DFT results

| Formula | Space group | Case | experimental value | Method | Remark | Result |
|---|---|---|---|---|---|---|
| orthorhombic In<sub>3</sub>GaP<sub>3</sub>Sb | No. 38 | (010) surface, film thickness 20.9 Å | - | HSE06 | - | surface electron affinity 4.13 eV |
| orthorhombic Cd<sub>2</sub>ZnSe<sub>2</sub>S | No. 36 | electron trapped by its own lattice distortion | - | r²SCAN+rVV10 | no self-trapped carrier was found | self-trapping energy E<sub>ST</sub> 0.00 eV |
| orthorhombic AcRu<sub>2</sub>B<sub>2</sub> | No. 70 | - | - | r2SCAN | - | mean atomic volume 15.7 Å³/atom |
| hexagonal BaPtP | No. 187 | - | - | WC+SOC | - | DOS near E<sub>F</sub> (about ±0.2 eV) 0.673 states/eV per atom; mean magnitude of the group velocity on the Fermi surface 4.128 10⁵ m/s |
| Ni₂LaSrN₂ | P-4m2 | - | - | PBEsol+DMFT | - | maximum dynamically screened moment of a d shell in the paramagnetic state 0.166 Bohr magnetons; largest instantaneous d-shell magnetic moment 0.973 Bohr magnetons; mass enhancement factor 1.429 |
| trigonal VAt<sub>2</sub> | No. 164 | - | - | r²SCAN+rVV10 | - | convex hull distance ΔE<sub>hull</sub> 0.0 meV/atom; ρ 7.47 g cm⁻³; SOC-corrected formation energy -0.437 eV per atom |
| cubic CdSe | No. 216 | - | CdSe (P63mc): hole mass 0.6 m_e (density-of-states) | r²SCAN+rVV10 | - | electron DOS effective mass 0.096 m_0; effective conduction band density of states (300 K) 7.5e+17 per cm³; hole mass 0.75 m_0; hole DOS mass m<sub>dh</sub> 2.1 m_0; valence-band effective DOS at 300 K 7.5e+19 per cm³; energy separation between the two highest valence bands 0.00 eV |
| tetragonal Au<sub>4</sub>S<sub>3</sub> | No. 141 | keeping the Cu<sub>4</sub>S<sub>3</sub> lattice | - | LDA | - | DOS near E<sub>F</sub> (about ±0.4 eV) 0.396 states/eV per atom |
| Ca2Pt4Ge3Sb | P-4m2 | - | - | r2SCAN | - | Ca 3d PDOS at E<sub>F</sub> (states/eV/Ca atom) 0.29; Pt 5d PDOS at E<sub>F</sub> (states/eV/Pt atom) 0.30; Ge 4s PDOS at E<sub>F</sub> (states/eV/Ge atom) 0.053; Ge 4p PDOS at E<sub>F</sub> (states/eV/Ge atom) 0.42; Sb 5s PDOS at E<sub>F</sub> (states/eV/Sb atom) 0.046; Sb 5p PDOS at E<sub>F</sub> (states/eV/Sb atom) 0.28 |
| trigonal Co<sub>2</sub>CuTe | No. 164 | - | - | r2SCAN | - | incompressibility 43 GPa |
| monoclinic KEuW<sub>2</sub>O<sub>8</sub> | No. 15 | - | - | r2SCAN | - | convex hull distance ΔE<sub>hull</sub> 0.0 meV/atom; atomization energy per atom 6.09 eV per atom; ρ 7.01 g cm⁻³; SOC-corrected formation energy -2.616 eV per atom |
| monoclinic Na<sub>3</sub>CrH<sub>7</sub> | No. 8 | - | - | r2SCAN | - | d<sub>NN</sub>(Cr–H) 1.63 Å; d<sub>NN</sub>(Na–H) 2.16 Å |
| tetragonal Ag<sub>9</sub>In<sub>2</sub>Bi | No. 123 | - | - | r2SCAN | - | density of states at the Fermi level with spin-orbit coupling 0.28 per eV per atom |
| BaIrF6 | R-3m | - | - | r2SCAN | - | depth of the opposite-spin VBM below the overall VBM 0.26 eV; E<sub>CBM</sub>(opposite spin) − E<sub>CBM</sub> 2.48 eV |
| GeSi2O6 | C2/c | at 600 K | - | r2SCAN | - | isochoric heat capacity Cv 2.52 MJ/(m³ K) |
| BaZrAu2Ga2 | Amm2 | - | - | HSE06 | - | mean atomic volume 23.2 Å³/atom |
| tetragonal W<sub>2</sub>Cr | No. 139 | (001) surface, film thickness 13.7 Å | - | HSE06 | doubtful: it includes the strain energy of another functional's geometry | E<sub>surf</sub> 4.48 J/m2 |
| tetragonal YPd<sub>7</sub>Te<sub>2</sub> | No. 139 | - | - | r2SCAN | - | mean atomic volume 18.8 Å³/atom |
| triclinic W<sub>7</sub>S<sub>30</sub> | No. 1 | (001) surface | - | HSE06, as a correction to r²SCAN+rVV10 | - | surface IP (HSE06) 5.86 eV |
| tetragonal MgTa<sub>2</sub>Ir<sub>3</sub> | No. 123 | - | - | r2SCAN | - | incompressibility 206 GPa |
| monoclinic CaAgAu | No. 12 | - | - | r2SCAN | - | unscreened Drude plasma energy 5.08 eV; lowest of the three principal unscreened plasma energies 4.37 eV; position of the lowest plasmon resonance 8.44 eV; plasmonic quality factor −ε<sub>1</sub>/ε<sub>2</sub> at 633 nm 0.38; solar absorptance α<sub>s</sub> (opaque) 35 %; VLT (10 nm film) 30 % |
| tetragonal CrSn<sub>2</sub>O<sub>6</sub> | No. 113 | - | - | r²SCAN+U+rVV10 | the magnetic order is undecided | maximum on-site magnetic moment 2.00 Bohr magnetons; magnetization 0.23 T; abs(P(E<sub>F</sub>)) 100 %; magnetic energy difference ΔE = E<sub>other</sub> − E<sub>FM</sub> (lowest-energy other order) 0.0 meV per magnetic atom |
| cubic Rb<sub>2</sub>KVH<sub>6</sub> | No. 225 | - | - | r2SCAN | - | total magnetic moment per atom 0.20 μ_B/atom |
| trigonal Mg<sub>2</sub>Hg<sub>2</sub>SSe<sub>3</sub> | No. 156 | keeping the Cd<sub>2</sub>Hg<sub>2</sub>SSe<sub>3</sub> lattice | - | HSE06 | - | theoretical band-gap energy 0.91 eV |